HSE06 predicts that Zr6Al2PN [C2/m] has a conventional cell volume (Z = 2) of 377.1 Å³ and a volume per atom of 18.86 Å³. r2SCAN predicts that AsBa<sub>2</sub>BiLi<sub>2</sub> [P-6m2, No. 187] has a conventional cell volume of 182.2 Å³, a number of formula units Z of 1 and a volume per atom of 30.36 Å³. r²SCAN+rVV10 predicts that Be<sub>2</sub>MgN<sub>2</sub> [I4/mcm, No. 140] has a conventional cell volume of 177.4 Å³ and a number of formula units Z of 4. LDA gives RuWO4 [I41md] a conventional cell volume (Z = 4) of 253.8 Å³. r²SCAN+rVV10 gives Y2Ge2O7 [P43212] a conventional cell volume (Z = 4) of 571.6 Å³ and a volume per atom of 12.99 Å³. HISS gives CuPtZr<sub>4</sub> [P4/mmm, No. 123] a conventional cell volume (6 atoms) of 118.8 Å³. rev-vdW-DF2 predicts that CN<sub>4</sub>Nb<sub>4</sub>Ta [Amm2, No. 38] has a conventional cell volume (Z = 2) of 221.1 Å³. PET-OMat-S (machine-learned potential) gives InGa2Te2 [R3m] a conventional cell volume (hexagonal axes, 15 atoms) of 418.7 Å³. revPBE+D3 predicts that BiTaO4 [Pnna] has a conventional cell volume (Z = 4) of 334.3 Å³. r2SCAN gives BaO<sub>6</sub>Pu<sub>2</sub> [P-31m, No. 162] a conventional cell volume (9 atoms) of 161.3 Å³ and a volume per atom of 17.92 Å³. PBEsol gives Cs<sub>2</sub>Cu<sub>2</sub>HfSe<sub>4</sub> [P1, No. 1] a conventional cell volume (18 atoms) of 514.0 Å³. PBEsol gives GeNi<sub>4</sub>Si<sub>3</sub> [R3, No. 146] a conventional cell volume (hexagonal axes, 24 atoms) of 277.0 Å³ and a volume per atom of 11.54 Å³.